Computed values

| Formula | Space group | System | Functional | Remark | Result |
|---|---|---|---|---|---|
| TaNbSi3C5 | P3m1 | - | PBEsol | - | min. optical phonon freq. at Γ (imag. as negative) 60.22 cm⁻¹; phonon-limited basal-plane resistivity at 300 K 105.5 uOhm cm; phonon contribution to the c-axis resistivity at 300 K 414.8 uOhm cm; electron-phonon mass enhancement parameter λ 0.939; electron mean free path at 300 K 1.974 nm |
| BiInMgO<sub>6</sub>Zn | #146 | - | HSE06 | - | N<sub>v</sub>*K* (electrons, HSE06) 1; smallest principal electron effective mass (HSE06) 0.28 m0; HSE06 electron effective mass along the heaviest direction 0.29 m0; assured electron Fermi-surface complexity factor N<sub>v</sub>*K* at the HSE06 level 1; assured DOS mass m<sub>d</sub>* for electrons from HSE06 0.27 m0; minimum direct CB1–CB2 splitting near the CBM (HSE06, up to 5 eV) 3.95 eV |
| MgBe2Te3 | Cc | - | the study of doping limits (r2SCAN+rVV10, against HSE06's band edges) | - | E<sub>C</sub> − E<sub>F</sub> at the n-type doping limit 0.65 eV; p-type Fermi-level pinning energy above the valence-band maximum -0.38 eV; larger of the doping-limit offsets E<sub>C</sub> − E<sub>lim</sub>(n) and E<sub>lim</sub>(p) − E<sub>V</sub> 0.65 eV |
| silver dicyanamide (AgC<sub>2</sub>N<sub>3</sub>) | #62 | biaxially strained by +1.5% in the (001) plane | r2SCAN | - | maximum distance from Ag to its first-shell neighbors 2.076 Å; lattice strain Δd/d<sub>0</sub> of the (001) planes -1.617 % |
| Mn<sub>3</sub>PtS<sub>8</sub> | #166 | - | r2SCAN+rVV10 | - | magnitude of m<sub>s</sub>(Mn) with SOC 2.97 Bohr magnetons |
| KAg2SbS3 | P-1 | - | SCAN | - | cell parameter a 6.791 Å; lattice parameter b 9.351 Å; cell length c 10.954 Å; unit cell angle ∠(b, c) 91.09 deg; β angle 92.90 deg; γ 90.21 deg |
| AlSiSe3 | P-31m | As on Se's site | r2SCAN+rVV10 with HSE06 band edges | - | ε(0/+1) − E<sub>v</sub> 0.72 eV; E<sub>c</sub> − ε(0/+1) 1.79 eV; ε(-1/0) − E<sub>v</sub> 1.00 eV; E<sub>c</sub> − ε(-1/0) 1.51 eV |
| RbKReH9 | Pnma | - | r2SCAN | - | electron effective mass m* 4.00 m0 |
| KP<sub>3</sub>Si<sub>2</sub> | #15 | arsenic substitutional on silicon (AsSi), 8f (0.22, 0.44, 0.63), growth conditions giving the lowest defect formation energy | r2SCAN with HSE06 band edges | - | energy of formation for net charge +1 with the electron chemical potential at the VBM 0.02 eV; energy of formation for net charge 0 with the electron chemical potential at the VBM 1.41 eV; energy of formation for net charge -1 with the electron chemical potential at the VBM 3.22 eV |
| Al<sub>5</sub>CaPdRh | #44 | - | r2SCAN | - | imaginary part of the interband dielectric function at 3 eV 11; imaginary part of the interband dielectric function at 5 eV 5.9 |
| AgPt<sub>4</sub>(001) slab | #12 | film 6.0 angstroms in thickness | PET-OMAD-S (machine-learned potential) | - | surface formation energy 2.0 J/m^2 |
| rutile germania | - | P<sub>i</sub> migration, q = +5 | HSE06 | r2SCAN's barrier changed by +0.40 eV from the smaller supercell to the larger, so it may not be converged in the cell's size; r2SCAN's value in the smaller cell, where this and the later corrections are taken, differs from the larger cell's by 0.40 eV; this method missed its lab check | migration energy along the [0 0 1] direction 1.67 eV |